Calculated properties

When orthorhombic BaCaMgP₂ in No. 36 is calculated with r2SCAN with spin–orbit coupling (remark: The undoped crystal's own electrons and holes change the coefficient by 10 μV/K or more up to 10¹⁸ per cm³ at 900 K, and the second set's often at heavier doping and lower temperature too. Those values hang on the gap, and on giving electrons and holes the same relaxation time. r2SCAN usually makes a gap too narrow. HSE06 gives these bands a gap of 1.38 eV), the undoped conductivity over relaxation time (a, 600 K) is 0.00019 ×10¹⁸ per Ω m s, the undoped conductivity over relaxation time (a, 900 K) is 0.011 ×10¹⁸ per Ω m s, the undoped conductivity over relaxation time (b, 600 K) is 4.6e-05 ×10¹⁸ per Ω m s, the undoped conductivity over relaxation time (b, 900 K) is 0.0025 ×10¹⁸ per Ω m s, the undoped conductivity over relaxation time (c, 600 K) is 0.00014 ×10¹⁸ per Ω m s and the undoped conductivity over relaxation time (c, 900 K) is 0.0085 ×10¹⁸ per Ω m s.

We ran r2SCAN with spin–orbit coupling on orthorhombic ordered Sr₀.₅Ca₁.₅Sn in No. 26 (remark: The undoped crystal's own electrons and holes change the coefficient by 10 μV/K or more up to 10¹⁸ per cm³ at 600 K and up to 10¹⁹ at 900 K, and the second set's often at heavier doping and lower temperature too. Those values, of which some even have their sign reversed, hang on the gap, and on giving electrons and holes the same relaxation time. r2SCAN usually makes a gap too narrow. HSE06 gives these bands a gap of 0.57 eV) and found that its undoped conductivity over relaxation time (c, 300 K) is 0.00017 ×10¹⁸ per Ω m s, its undoped conductivity over relaxation time (c, 600 K) is 0.051 ×10¹⁸ per Ω m s and its undoped conductivity over relaxation time (c, 900 K) is 0.45 ×10¹⁸ per Ω m s.